{"compound": "NiPtCo2Si4", "space_group": "No. 6", "method": "MACE-MPA-0 (machine-learned potential)", "conventional cell volume (Z = 1) [Å³]": 101.3}
{"compound": "Ga3SiCPN2", "space_group": "No. 6", "method": "PET-OMat-S (machine-learned potential)", "volume of the unit cell [Å³]": 106.3, "number of atoms in the cell": 8}
{"compound": "HgZn3Se2STe", "space_group": "No. 6", "method": "PET-OMat-S (machine-learned potential)", "unit cell volume (8 atoms) [Å³]": 206.8}
{"compound": "Cu6Ta7", "space_group": "No. 166", "method": "GGA-PBEsol", "unit-cell volume (hexagonal axes, 39 atoms) [Å³]": 574.5, "volume per atom [Å³]": 14.73}